Simulation summary

hexagonal Ag₂O (P-3m1); PBEsol; bulk modulus: 125 GPa
ordered Sn₀.₅Si₀.₅O₂ (Cmmm); PBEsol; average volume per atom: 9.9 Å3/atom
δ′-NNb (P6₃/mmc), -2% biaxial strain parallel to (0001); PET-MAD-S 1.6 (machine-learned potential) (remark: without LO-TO splitting); highest-frequency Γ mode without LO–TO splitting: 680 1/cm
Si: silicon with 1 B, 1 P and 1 H added, and 1 Si removed, in charge state +1, structure 191a16; r²SCAN; net change in energy since the start: -1.73 eV
ordered GeS₀.₅Se₀.₅ (Pmc2₁); rev-vdW-DF2; average volume per atom: 22.2 Å3/atom
CuN₂P (R-3m); r²SCAN; average volume per atom: 8.9 Å3/atom
TlCu6S4 (I4/mmm); r²SCAN; solar absorptance αs (flat surface): 71 %; luminous transmittance in daylight (200 nm film): 1 %; reflectivity at 633 nm: 30 %; plasmonic quality factor −ε1/ε2 at 633 nm: 0.00; reflectance difference between polarizations at 633 nm: 1 points
As₃Cd₄Nd₂Sb₂ (R-3m); r²SCAN; ρ: 6.43 g/cm^3; energy above the lowest-energy combination of other phases: 53 meV atom⁻¹; total DOS at the Fermi energy: 0.20 per eV per atom
In₂NdNi (Cmcm); r²SCAN; formation energy: -0.52 eV per atom
FMgO₅PTi (P2₁2₁2₁); r²SCAN; ρ: 3.50 g/cm^3; energy above the lowest-energy combination of other phases: 71 meV atom⁻¹; cohesive energy: 5.77 eV per atom
BiLaS₃ (P2₁/m); HSE06+D3; computed minimum direct band gap: 1.88 eV; ρ: 6.25 g/cm^3; energy above the lowest-energy combination of other phases: 36 meV atom⁻¹
TlAlSi3P4 (Cm); r2SCAN+rVV10; net magnetic moment μ: 0.00 Bohr magnetons per atom
BeCu₂Zn (Fm-3m); r2SCAN, from the optical spectrum; ħω_p (Drude): 9.62 eV
antiperovskite Ca₃NSb, -3% biaxial strain parallel to (111); PBEsol; lowest q = 0 optical phonon frequency ν_opt (minus sign if imaginary): 94.17 1/cm; directionally averaged lattice thermal conductivity κL at 300 K: 6.935 W/(m K); κ_lat ⊥ c at 300 K: 7.165 W/(m K); c-axis phonon thermal conductivity κph at T = 300 K: 6.475 W/(m K); Tr(κL)/3 at 300 K with zero isotopic mass variance: 7.070 W/(m K)
w-AlN, +3% biaxial strain parallel to (0001); PBEsol; lattice constant a: 3.208 angstrom; c-axis lattice parameter: 4.890 angstrom; ρ: 3.123 g/cm^3; mean nearest-neighbour distance: 1.913 angstrom; minimum distance from Al to its nearest neighbors: 1.913 angstrom; largest Al–ligand distance in the first coordination shell: 1.927 angstrom [experimental value: unstrained AlN (P63mc): a = 3.112, c = 4.982 Å (300 K), density 3.3 g/cm³ (ceramic, 99% purity)]
Ba4Ti2O5Cl4 (P4/mmm); r2SCAN+U; ρ: 4.85 g/cm^3; energy above the lowest-energy combination of other phases: 69 meV atom⁻¹
Al₂BaPd (Cmcm); r²SCAN; formation energy: -0.64 eV per atom
α-Cr₂O₃; r²SCAN; ρ: 5.24 g/cm^3; energy above the lowest-energy combination of other phases: -170 meV atom⁻¹; cohesive energy: 5.53 eV per atom [experimental value: density 5.21 g/cm³ (specific gravity), cohesive energy 5.54 eV per atom (heats of formation)]
As₂CsTc₂ (I4/mmm); r²SCAN; average volume per atom: 24.0 Å3/atom
Be₃CdS₄ (P-43m); HSEsol; average volume per atom: 16.5 Å3/atom
Ca₄P₂Se (I-42d); r²SCAN; average volume per atom: 24.1 Å3/atom
CsRb2Bi (F-43m); r2SCAN+rVV10; formation energy: -0.47 eV per atom
Co₂SnZr₂ (P4/mbm); PBE; ρ: 8.16 g/cm^3; energy above the lowest-energy combination of other phases: 11 meV atom⁻¹; cohesive energy: 5.55 eV per atom; total DOS at the Fermi energy: 0.85 per eV per atom
F₂H₂MgO₄S (P2₁/c); HSE06+D3; net magnetic moment μ: 0.00 Bohr magnetons per atom